Computed values

compound, symmetry, functional, remark, result
Ba₃Cr₂O₈, "R3̄m, #166", DFT-r2SCAN, -, "volume of the unit cell (hexagonal axes, Z = 3) 611.5 Å³"
Mg₃N₃Nb, "Cmcm, #63", PET-OMat-S (machine-learned potential), -, unit cell volume 372.2 Å³; number of formula units Z 4
HfO₃Zn, "R3c, #161", SevenNet-l3i5 (machine-learned potential), -, "unit cell volume (hexagonal axes, 30 atoms) 356.6 Å³"
CaSnSb2O8, C2/m, DFT-r2SCAN, -, unit cell volume 299.6 Å³; number of atoms in the cell 24
AlInPSb, "P2₁/m, #11", PET-OMat-S (machine-learned potential), -, cell volume V 188.3 Å³; number of atoms in the cell 8
K₂Li₄O₆U, "P3̄m1, #164", DFT-r2SCAN, -, unit cell volume 176.4 Å³; number of atoms in the cell 13
LaSi₆Sr₂, "P6/mmm, #191", PET-OMat-S (machine-learned potential), -, cell volume (Z = 1) 203.4 Å³
Sc₃Sn₇, "Cmmm, #65", DFT-r2SCAN, -, cell volume 478.8 Å³; number of formula units Z 2; volume per atom 23.94 Å³
cubic F₂Sr, -, vdW-DF-cx, -, cell volume V (12 atoms) 194.4 Å³
Cu7AgAu4, C2/m, DFT-r2SCAN, -, unit cell volume (24 atoms) 347.8 Å³
cubic perovskite BaNbO₃, -, DFT-PBE, -, unit cell volume 70.26 Å³; number of formula units Z 1
Mg₅Se₂Te₃, "I4̄m2, #119", DFT-PBEsol, -, unit cell volume 605.5 Å³; number of formula units Z 2
Mg₆S₅Se, "P3m1, #156", WC, -, cell volume (12 atoms) 277.5 Å³
AgBr₂Cl₂Cu, "C2, #5", HSE06+D3(BJ), not the ground state; doubtful: the cell isn't fully relaxed, unit cell volume 585.9 Å³; number of atoms in the cell 24
S₈Sc₃Y, "P1, #1", DFT-r2SCAN, -, unit-cell volume 246.1 Å³; number of atoms in the cell 12; volume per atom 20.51 Å³
CoCrLiO₄, "Imma, #74", r2SCAN+U, -, unit cell volume (Z = 4) 268.8 Å³